Zr₆RuSb₂ [P6̄2m] by DFT (r2SCAN) → unit cell volume 195.9 Å³, number of formula units Z 1, volume per atom 21.77 Å³
antifluorite Na₂S [Fm3̄m] by DFT (r2SCAN) → cell volume 277.5 Å³, number of atoms in the cell 12
CaMg₃Rh₄N₄ [I4/mmm] by DFT (r2SCAN) → conventional cell volume 316.8 Å³, number of formula units Z 2
CsRb2BAs2 [C2/c] by r2SCAN+rVV10 → unit cell volume 848.9 Å³, number of formula units Z 4, volume per atom 35.37 Å³
Sr₈MgFe₄WO₂₀ [P4/n] by r2SCAN+U → cell volume 845.9 Å³, number of formula units Z 2
Pb4Po3I2 [C2/m] by r2SCAN+rVV10 → unit cell volume 701.5 Å³, number of atoms in the cell 18
Hg₇Cd₄ [P6̄m2] by r2SCAN+rVV10 → unit cell volume 258.2 Å³, number of formula units Z 1
Mg3Zn3S4Te2 [P3m1] by DFT (r2SCAN) → unit cell volume 290.5 Å³, number of formula units Z 1, volume per atom 24.21 Å³
CdMnSe2 [P-3m1] by DFT (PBEsol) (remark: not the ground state) → volume of the unit cell 83.23 Å³, number of formula units Z 1
Ca₂NiIrSn₄ [Amm2] by DFT (r2SCAN) → unit cell volume (Z = 2) 350.9 Å³
Li5NiMn2O8 [C2/m] by r2SCAN+U → unit-cell volume (Z = 2) 264.0 Å³, volume per atom 8.250 Å³
Y4Te2Se [R-3m] by DFT (r2SCAN) → volume of the conventional unit cell (hexagonal axes, Z = 3) 609.8 Å³, volume per atom 29.04 Å³
hexagonal close-packed Ru by DFT (r2SCAN) → cell volume V (2 atoms) 27.09 Å³
NaB₃O₅ [Pna2₁] by r2SCAN+rVV10 → conventional cell volume (36 atoms) 344.9 Å³
hexagonal-diamond Ge [P63/mmc] by PET-OMAD-S (machine-learned potential) → volume of the conventional unit cell 91.07 Å³, number of atoms in the cell 4
Si2GeO6 [C2] by DFT (PBEsol) → cell volume (18 atoms) 235.5 Å³
In₃Ga₃As₅Sb [Cm] by PET-MAD-S 1.6 (machine-learned potential) → volume of the unit cell 635.7 Å³, number of atoms in the cell 24
Y₄NiAu₃Pb₄ [P4̄3m] by DFT (r2SCAN) → cell volume 303.4 Å³, number of atoms in the cell 12
VCoGe [P6₃/mmc] by hybrid DFT (HSE06) → conventional cell volume (Z = 2) 72.51 Å³
Sn₂O₃ [P2₁/c] by r2SCAN+D3(BJ) → unit-cell volume (Z = 4) 277.2 Å³
InBi2Se4 [R-3m] by DFT (LDA) → unit cell volume (hexagonal axes) 548.3 Å³, number of formula units Z 3, volume per atom 26.11 Å³
Ti₂NAs [P6₃/mmc] by OFR2 → unit cell volume (Z = 2) 101.6 Å³
GaSi₅ [P3̄m1] by DFT (r2SCAN) → cell volume V 88.03 Å³, number of atoms in the cell 6, volume per atom 14.67 Å³
WPt₂Si₃ [Pmc2₁] by DFT (PBEsol) → unit-cell volume 175.1 Å³, number of formula units Z 2, volume per atom 14.59 Å³